{"compound": "Ca3NSb", "space_group": "Pm-3m", "system": "-0.8% uniaxial strain along [001]", "method": "DFT (PBEsol)", "density [g/cc]": 3.857, "mean nearest-neighbour (NN) spacing [angstrom]": 2.592, "shortest Ca–neighbor distance in the first coordination shell [angstrom]": 2.382, "distance from calcium to the furthest atom in its first coordination sphere [angstrom]": 2.405, "average strain perpendicular to the loading direction [%]": 0.120}
{"compound": "lutetium yttrium carbide (LuY2C6)", "space_group": "I4/mmm", "method": "r2SCAN meta-GGA", "density [g/cc]": 5.79, "ΔE vs. competing phases [meV/atom]": 73, "E_coh [eV atom⁻¹]": 6.81, "total density of states (TDOS) at E_F [per eV per atom]": 0.24}
{"compound": "cesium iron gold oxide (Cs3FeAuO4)", "space_group": "C2/c", "method": "r2SCAN meta-GGA", "density [g/cc]": 5.94, "E_coh [eV atom⁻¹]": 3.66}
{"compound": "manganese iridium hydride (Mn4Ir4H)", "space_group": "P4/mmm", "method": "r2SCAN meta-GGA", "density [g/cc]": 14.75, "E_coh [eV atom⁻¹]": 5.23, "total density of states (TDOS) at E_F [per eV per atom]": 0.575}
{"compound": "barium calcium tantalum oxide (Ba3CaTa2O9)", "space_group": "P-3m1", "method": "r2SCAN meta-GGA", "density [g/cc]": 7.21, "ΔE vs. competing phases [meV/atom]": -70, "E_coh [eV atom⁻¹]": 6.66}
{"compound": "copper fluoride (CuF3)", "space_group": "R-3c", "method": "r²SCAN+rVV10", "density [g/cc]": 4.67, "E_coh [eV atom⁻¹]": 3.40}
{"compound": "rubidium rhodium oxide (Rb4RhO5)", "space_group": "I4", "method": "r2SCAN meta-GGA", "density [g/cc]": 4.41, "E_coh [eV atom⁻¹]": 3.47}
{"compound": "K2Co2O5", "space_group": "C2/m", "method": "r²SCAN+U", "density [g/cc]": 3.45}
{"compound": "PaPtP", "space_group": "P-6m2", "method": "DFT (PBEsol)", "density [g/cc]": 13.71, "total density of states (TDOS) at E_F [per eV per atom]": 0.43}
{"compound": "Ru3As2P4", "space_group": "Pnnm", "method": "r2SCAN meta-GGA", "density [g/cc]": 6.95, "ΔE vs. competing phases [meV/atom]": 8, "E_coh [eV atom⁻¹]": 4.84}
{"compound": "As8Cl2S9", "space_group": "P1", "method": "r²SCAN+rVV10", "density [g/cc]": 3.15, "ΔE vs. competing phases [meV/atom]": 122, "E_coh [eV atom⁻¹]": 3.03}
{"compound": "silver manganese fluoride (AgMnF6)", "space_group": "P2/c", "method": "r²SCAN+U", "density [g/cc]": 4.39, "ΔE vs. competing phases [meV/atom]": 39}
{"compound": "lithium gadolinium tungsten oxide (LiGdW2O8)", "space_group": "I-4", "method": "r2SCAN meta-GGA", "density [g/cc]": 7.32, "ΔE vs. competing phases [meV/atom]": 16, "E_coh [eV atom⁻¹]": 6.39}
{"compound": "LiPtZn2 intermetallic", "space_group": "Fm-3m", "method": "r2SCAN meta-GGA", "density [g/cc]": 10.06, "E_coh [eV atom⁻¹]": 3.14, "total density of states (TDOS) at E_F [per eV per atom]": 0.29}
{"compound": "Ti2GaC MAX phase", "space_group": "P63/mmc", "method": "r2SCAN meta-GGA", "density [g/cc]": 5.41, "ΔE vs. competing phases [meV/atom]": -18, "E_coh [eV atom⁻¹]": 5.81, "total density of states (TDOS) at E_F [per eV per atom]": 0.31}
{"compound": "yttrium mercury oxide (Y2HgO4)", "space_group": "Fd-3m", "method": "DFT (PBE)", "density [g/cc]": 6.48, "ΔE vs. competing phases [meV/atom]": 97, "E_coh [eV atom⁻¹]": 5.56}